KGaO2 in Pna2_1, in the KAlO2 lattice | HISS | calculated smallest direct gap: 6.247 eV
Ga2Al4P5As in Cm | HSE06@PBE | calculated smallest direct gap: 2.352 eV
LiTiIrSn in F-43m | hybrid DFT (HSE06) | calculated smallest direct gap: 2.208 eV
Ti2FePdBi2 in I-42d, external pressure of 2.5 GPa | hybrid DFT (HSE06) | calculated smallest direct gap: 1.153 eV
SnZrI6 in R-3 | hybrid DFT (HSE06) | calculated smallest direct gap: 1.970 eV
NaLi4NBr2 in R-3m, (11-20) surface, 9.5 Å slab | HSE12s | calculated smallest direct gap: 2.106 eV
BaScAuSe3 in P2_1/m, (0 1 0) surface, 6.1 Å slab | r2SCAN+SOC | calculated smallest direct gap: 1.190 eV
ordered PbS0.6Se0.4 in R-3m, [0001] axis strained by -4.5%, remaining dimensions unchanged | hybrid DFT (HSE06) | calculated smallest direct gap: 0.585 eV | energy relative to the unstrained cell: 14.75 meV/atom | uniaxial stress, positive in tension: -3.846 GPa
MgV2O6 in C2/m, [100] axis strained by -3.6%, remaining dimensions unchanged | GW (G0W0 from HSE06) (remark: doubtful: a label or description may not fit the structure that was computed) | calculated smallest direct gap: 5.408 eV
Ag2CdCa3Ga2S8 in P1, external pressure of 8 GPa | hybrid DFT (HSE06) | calculated smallest direct gap: 3.050 eV
ordered Cd0.25Zn0.75Se0.5Te0.5 in P3m1 | evGW0@r2SCAN | calculated smallest direct gap: 1.081 eV
Mg2NF in I41/amd, +2% biaxial strain in the (110) plane, other dimensions held | DFT (LDA) | calculated smallest direct gap: 2.098 eV